Simulation summary

[r2SCAN+rVV10] I4/mmm In(101) on Fd-3m ZnGa2O4(111): minimum distance across the interface d_min = 2.23 Å, interface dipole potential = 1.18 eV
[r2SCAN+rVV10] Fm-3m PrH2(110) on Pnma Sb2Se3(101): minimum distance across the interface d_min = 2.88 Å, interface dipole potential = -2.80 eV